{"formula": "BaSr3Ge2", "sg": "Pmc21", "case": "at 300 K", "xc": "r²SCAN", "frequency at 50% cumulative lattice thermal conductivity [cm^-1]": 33, "frequency at 90% cumulative lattice thermal conductivity [cm^-1]": 108}
{"formula": "Lu15ScO24", "sg": "C2", "case": "at 300 K", "xc": "r²SCAN", "frequency at 50% cumulative lattice thermal conductivity [cm^-1]": 49, "frequency at 90% cumulative lattice thermal conductivity [cm^-1]": 95}
{"formula": "Gd2GeI2", "sg": "P-3m1", "case": "at 300 K", "xc": "r²SCAN+rVV10", "frequency at 50% cumulative lattice thermal conductivity [cm^-1]": 44, "frequency at 90% cumulative lattice thermal conductivity [cm^-1]": 102}
{"formula": "Mn2AlCr3Se8", "sg": "R-3m", "case": "at 600 K", "xc": "r²SCAN", "frequency at 50% cumulative lattice thermal conductivity [cm^-1]": 48, "frequency at 90% cumulative lattice thermal conductivity [cm^-1]": 112}
{"formula": "orthorhombic perovskite SrSnO3", "sg": "No. 62", "case": "at 300 kelvin", "xc": "r²SCAN", "frequency at 50% cumulative lattice thermal conductivity [cm^-1]": 68, "frequency at 90% cumulative lattice thermal conductivity [cm^-1]": 295}
{"formula": "Ca4RuO6", "sg": "No. 167", "case": "at 300 kelvin", "xc": "r²SCAN", "frequency at 50% cumulative lattice thermal conductivity [cm^-1]": 80, "frequency at 90% cumulative lattice thermal conductivity [cm^-1]": 244}
{"formula": "BaZnO2", "sg": "No. 152", "case": "at 300 kelvin", "xc": "r²SCAN", "frequency at 50% cumulative lattice thermal conductivity [cm^-1]": 41, "frequency at 90% cumulative lattice thermal conductivity [cm^-1]": 96}
{"formula": "RhAs2", "sg": "No. 14", "case": "at 300 kelvin", "xc": "r²SCAN", "frequency at 50% cumulative lattice thermal conductivity [cm^-1]": 85, "frequency at 90% cumulative lattice thermal conductivity [cm^-1]": 177}
{"formula": "defect chalcopyrite ZnGa2S4", "sg": "I-4", "case": "at 300 K", "xc": "r²SCAN", "frequency at 50% cumulative lattice thermal conductivity [cm^-1]": 50, "frequency at 90% cumulative lattice thermal conductivity [cm^-1]": 84}
{"formula": "VCr2Ga", "sg": "No. 40", "case": "at 300 kelvin", "xc": "r²SCAN", "frequency at 50% cumulative lattice thermal conductivity [cm^-1]": 122, "frequency at 90% cumulative lattice thermal conductivity [cm^-1]": 202}
{"formula": "Ca4P6N12S", "sg": "No. 217", "case": "at 300 kelvin", "xc": "r²SCAN", "frequency at 50% cumulative lattice thermal conductivity [cm^-1]": 114, "frequency at 90% cumulative lattice thermal conductivity [cm^-1]": 461}
{"formula": "ordered Zr0.5Ti0.5N", "sg": "No. 123", "case": "at 600 kelvin", "xc": "r²SCAN", "frequency at 50% cumulative lattice thermal conductivity [cm^-1]": 118, "frequency at 90% cumulative lattice thermal conductivity [cm^-1]": 223}